## full-Heusler Fe₂NbAl(331) (Fm-3m, No. 225), without spin polarization
r2SCAN results
surface energy σ: 3.34 J/m2

## Ni₃Pt₅Si₈Ge₈ (I4/mmm, No. 139)
MACE-MPA-0 (machine-learned potential) results
E_form: -0.33 eV/atom

## La₆As₅S (C2/m, No. 12)
r2SCAN+rVV10 results
elastic stiffness constant C44: 60.3 GPa
elastic stiffness constant C55: 60.2 GPa
elastic stiffness constant C66: 45.8 GPa
elastic stiffness constant C15: -20.2 GPa
elastic stiffness constant C25: 20.1 GPa
elastic stiffness constant C35: 0.1 GPa

## Mg₂PdZnGa (P2₁/m, No. 11)
r2SCAN results
Pd 4d orbital occupancy per atom: 9.5
barycentre of the filled part of the Pd 4d band referenced to the Fermi energy: -3.53 eV
Zn 3d orbital occupancy per atom: 10
barycentre of the filled part of the Zn 3d band referenced to the Fermi energy: -7.67 eV
Ga 4s orbital occupancy per atom: 1.4
barycentre of the filled part of the Ga 4s band referenced to the Fermi energy: -6.53 eV

## dwornikite (NiSO₄·H₂O)
rVV10 results
G (polycrystalline average): 31.9 GPa
Young's modulus of a randomly oriented polycrystal: 82.9 GPa
isotropic Poisson's ratio: 0.301
C11: 172 GPa
C12: 70.8 GPa
C13: 43.8 GPa

## SrY₂Ir₉ (R-3m, No. 166)
r2SCAN results
absorptive part of the interband relative permittivity at 3 eV: 16
absorptive part of the interband relative permittivity at 5 eV: 7.2

## ilmenite-type MnVO₃ (P-1, No. 2)
r2SCAN+U results
u_rms(O) along a at 298 K: 0.074 angstrom
rms displacement of O along the b axis at 298 K: 0.076 angstrom
rms thermal displacement of O atoms parallel to c at 298 K: 0.080 angstrom

## Y2NiF8 (C2/m)
r2SCAN+U results
ratio of bulk to shear moduli (K/G): 2.39
P-wave velocity V_P: 5.80 km/s
shear sound velocity: 3.01 km/s
v_m: 3.37 km/s
θ_D: 426 K
lower limit of lattice thermal conductivity: 1.2 W/(m K)